Calculated properties

Task: estimate the DFT-r2SCAN result for MgPd2Ga8 (C2/m).
Answer: average atomic basin volume of magnesium from Bader analysis 7.2 Å³, average atomic basin volume of palladium from Bader analysis 21.5 Å³ and average atomic basin volume of gallium from Bader analysis 18.8 Å³

Q: What does DFT-r2SCAN give for CaIrSi (P4/nmm)?
A: The average atomic basin volume of calcium from Bader analysis is 14.9 Å³, the average atomic basin volume of iridium from Bader analysis is 22.3 Å³ and the average atomic basin volume of silicon from Bader analysis is 21.8 Å³.

Task: estimate the DFT-r2SCAN result for Sc3SiN (Cmcm).
Answer: average atomic basin volume of scandium from Bader analysis 12.2 Å³, average atomic basin volume of silicon from Bader analysis 30.8 Å³ and average atomic basin volume of nitrogen from Bader analysis 14.9 Å³

Q: What does DFT-r2SCAN give for Sr2NiPdP2 (P-6m2)?
A: The average atomic basin volume of strontium from Bader analysis is 18.4 Å³, the average atomic basin volume of nickel from Bader analysis is 17.8 Å³, the average atomic basin volume of palladium from Bader analysis is 22.4 Å³ and the average atomic basin volume of phosphorus from Bader analysis is 24.6 Å³.

Q: What does DFT-r2SCAN give for Sr2Ni3Sn2 (Pmma)?
A: The average atomic basin volume of strontium from Bader analysis is 21.0 Å³, the average atomic basin volume of nickel from Bader analysis is 17.5 Å³ and the average atomic basin volume of tin from Bader analysis is 31.8 Å³.

Q: What does r2SCAN+rVV10 give for C7H5ClN2O2 (P-1)?
A: The average atomic basin volume of carbon from Bader analysis is 8.6 Å³, the average atomic basin volume of hydrogen from Bader analysis is 5.3 Å³, the average atomic basin volume of oxygen from Bader analysis is 16.2 Å³, the average atomic basin volume of nitrogen from Bader analysis is 17.5 Å³ and the average atomic basin volume of chlorine from Bader analysis is 28.1 Å³.

Q: What does DFT-r2SCAN give for SrAg3F6 (Cmmm)?
A: The average atomic basin volume of silver from Bader analysis is 21.0 Å³, the average atomic basin volume of strontium from Bader analysis is 16.5 Å³ and the average atomic basin volume of fluorine from Bader analysis is 14.8 Å³.

Q: What does DFT-r2SCAN give for CaTi2O5 (Pbam)?
A: The average atomic basin volume of calcium from Bader analysis is 11.8 Å³, the average atomic basin volume of titanium from Bader analysis is 7.2 Å³ and the average atomic basin volume of oxygen from Bader analysis is 13.7 Å³.

Task: estimate the DFT-r2SCAN result for Y2Fe2Ni15 (R-3m).
Answer: average atomic basin volume of yttrium from Bader analysis 14.0 Å³, average atomic basin volume of iron from Bader analysis 11.1 Å³ and average atomic basin volume of nickel from Bader analysis 12.4 Å³

Task: estimate the DFT-r2SCAN result for SrGaIrO5 (C2/c).
Answer: average atomic basin volume of strontium from Bader analysis 16.3 Å³, average atomic basin volume of gallium from Bader analysis 9.0 Å³, average atomic basin volume of iridium from Bader analysis 11.4 Å³ and average atomic basin volume of oxygen from Bader analysis 13.5 Å³

Task: estimate the r2SCAN+rVV10 result for C15H16INORu (P-1).
Answer: average atomic basin volume of nitrogen from Bader analysis 12.3 Å³, average atomic basin volume of hydrogen from Bader analysis 6.5 Å³, average atomic basin volume of ruthenium from Bader analysis 15.8 Å³, average atomic basin volume of carbon from Bader analysis 9.6 Å³, average atomic basin volume of oxygen from Bader analysis 20.1 Å³ and average atomic basin volume of iodine from Bader analysis 51.4 Å³

Task: estimate the DFT-r2SCAN result for Cr12BP3 (P1).
Answer: average atomic basin volume of chromium from Bader analysis 11.4 Å³, average atomic basin volume of boron from Bader analysis 11.5 Å³ and average atomic basin volume of phosphorus from Bader analysis 16.3 Å³

Task: estimate the DFT-r2SCAN result for Tb3CrSe6 (Pnnm).
Answer: average atomic basin volume of terbium from Bader analysis 16.6 Å³, average atomic basin volume of chromium from Bader analysis 11.0 Å³ and average atomic basin volume of selenium from Bader analysis 28.3 Å³

Q: What does r2SCAN+rVV10 give for Rb2MnS2 (Ibam)?
A: The average atomic basin volume of rubidium from Bader analysis is 28.8 Å³, the average atomic basin volume of manganese from Bader analysis is 12.9 Å³ and the average atomic basin volume of sulfur from Bader analysis is 36.5 Å³.

Q: What does DFT-r2SCAN give for La4Ni3Sn (Pmm2)?
A: The average atomic basin volume of lanthanum from Bader analysis is 25.6 Å³, the average atomic basin volume of nickel from Bader analysis is 21.9 Å³ and the average atomic basin volume of tin from Bader analysis is 32.8 Å³.

Task: estimate the DFT-r2SCAN result for CsAm(SO4)2 (P-3).
Answer: average atomic basin volume of cesium from Bader analysis 37.3 Å³, average atomic basin volume of americium from Bader analysis 18.6 Å³, average atomic basin volume of sulfur from Bader analysis 3.6 Å³ and average atomic basin volume of oxygen from Bader analysis 17.9 Å³

Task: estimate the DFT-r2SCAN result for K2CaSi4O10 (P-1).
Answer: average atomic basin volume of potassium from Bader analysis 20.7 Å³, average atomic basin volume of calcium from Bader analysis 13.1 Å³, average atomic basin volume of silicon from Bader analysis 2.8 Å³ and average atomic basin volume of oxygen from Bader analysis 18.7 Å³

Task: estimate the r2SCAN+rVV10 result for Cs6OTe2 (Fm-3m).
Answer: average atomic basin volume of cesium from Bader analysis 38.4 Å³, average atomic basin volume of oxygen from Bader analysis 16.8 Å³ and average atomic basin volume of tellurium from Bader analysis 61.4 Å³

Q: What does DFT-r2SCAN give for Ca6In5N (R-3c)?
A: The average atomic basin volume of calcium from Bader analysis is 16.2 Å³, the average atomic basin volume of indium from Bader analysis is 42.3 Å³ and the average atomic basin volume of nitrogen from Bader analysis is 22.8 Å³.

Q: What does DFT-r2SCAN give for La2EuSi2 (P4/mbm)?
A: The average atomic basin volume of lanthanum from Bader analysis is 26.9 Å³, the average atomic basin volume of europium from Bader analysis is 26.2 Å³ and the average atomic basin volume of silicon from Bader analysis is 30.6 Å³.

Q: What does r2SCAN+rVV10 give for Cs2Rb3Cl5 (C2/m)?
A: The average atomic basin volume of cesium from Bader analysis is 39.8 Å³, the average atomic basin volume of rubidium from Bader analysis is 28.6 Å³ and the average atomic basin volume of chlorine from Bader analysis is 39.2 Å³.

Task: estimate the DFT-r2SCAN result for GdTa7O19 (P-6c2).
Answer: average atomic basin volume of gadolinium from Bader analysis 15.4 Å³, average atomic basin volume of tantalum from Bader analysis 8.9 Å³ and average atomic basin volume of oxygen from Bader analysis 13.2 Å³

Task: estimate the DFT-r2SCAN result for MgNiSi (I4/mmm).
Answer: average atomic basin volume of magnesium from Bader analysis 6.1 Å³, average atomic basin volume of nickel from Bader analysis 14.9 Å³ and average atomic basin volume of silicon from Bader analysis 23.8 Å³

Task: estimate the DFT-r2SCAN result for BaSnTeO6 (P312).
Answer: average atomic basin volume of barium from Bader analysis 26.2 Å³, average atomic basin volume of tin from Bader analysis 10.2 Å³, average atomic basin volume of tellurium from Bader analysis 8.7 Å³ and average atomic basin volume of oxygen from Bader analysis 16.3 Å³

Q: What does r2SCAN+rVV10 give for FeGa2S4 (P-3m1)?
A: The average atomic basin volume of iron from Bader analysis is 10.6 Å³, the average atomic basin volume of gallium from Bader analysis is 12.6 Å³ and the average atomic basin volume of sulfur from Bader analysis is 26.0 Å³.

Q: What does DFT-r2SCAN give for Y3AgIn3 (C2/m)?
A: The average atomic basin volume of yttrium from Bader analysis is 18.7 Å³, the average atomic basin volume of silver from Bader analysis is 26.7 Å³ and the average atomic basin volume of indium from Bader analysis is 34.0 Å³.

Q: What does DFT-r2SCAN give for Zr3Cu (P4/mmm)?
A: The average atomic basin volume of zirconium from Bader analysis is 20.4 Å³ and the average atomic basin volume of copper from Bader analysis is 19.7 Å³.

Task: estimate the r2SCAN+rVV10 result for AuSnTe (P213).
Answer: average atomic basin volume of gold from Bader analysis 24.2 Å³, average atomic basin volume of tin from Bader analysis 22.6 Å³ and average atomic basin volume of tellurium from Bader analysis 30.6 Å³

Q: What does DFT-r2SCAN give for ZnSiAsP (Cc)?
A: The average atomic basin volume of zinc from Bader analysis is 14.9 Å³, the average atomic basin volume of silicon from Bader analysis is 10.9 Å³, the average atomic basin volume of arsenic from Bader analysis is 27.9 Å³ and the average atomic basin volume of phosphorus from Bader analysis is 26.8 Å³.

Q: What does r2SCAN+rVV10 give for C8H8ClN3S (P-1)?
A: The average atomic basin volume of carbon from Bader analysis is 9.6 Å³, the average atomic basin volume of hydrogen from Bader analysis is 5.3 Å³, the average atomic basin volume of nitrogen from Bader analysis is 14.5 Å³, the average atomic basin volume of sulfur from Bader analysis is 32.7 Å³ and the average atomic basin volume of chlorine from Bader analysis is 29.1 Å³.

Q: What does r2SCAN+rVV10 give for Cs2RbScBr6 (Pmmn)?
A: The average atomic basin volume of cesium from Bader analysis is 40.8 Å³, the average atomic basin volume of rubidium from Bader analysis is 27.4 Å³, the average atomic basin volume of scandium from Bader analysis is 10.2 Å³ and the average atomic basin volume of bromine from Bader analysis is 41.6 Å³.

Q: What does DFT-r2SCAN give for Zr2ZnGe2 (C2/m)?
A: The average atomic basin volume of zirconium from Bader analysis is 15.8 Å³, the average atomic basin volume of zinc from Bader analysis is 15.1 Å³ and the average atomic basin volume of germanium from Bader analysis is 21.1 Å³.